crystal	space group	functional	result
Hg2SnSiSb4	I-4	GGA-PBEsol	cell volume V 512.2 Å³; number of formula units Z 2
CsFe4As4	Cmmm, orthorhombic	r²SCAN	unit-cell volume (18 atoms) 473.6 Å³; volume per atom 26.31 Å³
KCuAl2Te4	Ama2, orthorhombic	r²SCAN+rVV10	unit-cell volume 1003 Å³; number of formula units Z 4
RaNiO3	P63/mmc, hexagonal	r²SCAN+U	cell volume V (Z = 2) 139.9 Å³
pyrophanite (MnTiO3)	-	PBE+U	unit cell volume (hexagonal axes, Z = 6) 343.8 Å³
Ta3Co2WMo3	R3	EAM (force field)	volume of the unit cell (hexagonal axes) 422.4 Å³; number of atoms in the cell 27; volume per atom 15.64 Å³
LaLuTa2O8	C2, monoclinic	r²SCAN	cell volume (Z = 2) 308.2 Å³
KLaO2	P63/mmc	r²SCAN+D3(BJ)-ATM	volume of the conventional unit cell 147.7 Å³; number of atoms in the cell 8
ZrVRu2	P4/mmm, tetragonal	GGA-PBEsol	conventional cell volume (4 atoms) 60.07 Å³; volume per atom 15.02 Å³
RuCoNi2	P-6m2, hexagonal	PET-OMat-S (machine-learned potential)	volume of the unit cell (Z = 1) 47.04 Å³
CaPdTe	P-6m2, hexagonal	rev-vdW-DF2	cell volume V 74.82 Å³; number of atoms in the cell 3; volume per atom 24.94 Å³
Ga3AlBAs5	R3m	GGA-PBEsol	unit cell volume (hexagonal axes) 626.4 Å³; number of atoms in the cell 30
W6PtAl	Pm-3, cubic	r²SCAN	unit cell volume (8 atoms) 122.8 Å³
cubic ZrN	-	r²SCAN	unit-cell volume 96.56 Å³; number of formula units Z 4
Sr5In4Al	P4/mmm, tetragonal	GGA-PBEsol	unit cell volume 314.5 Å³; number of formula units Z 1
Au5Cd	P-62m	r²SCAN	conventional cell volume (Z = 1) 107.5 Å³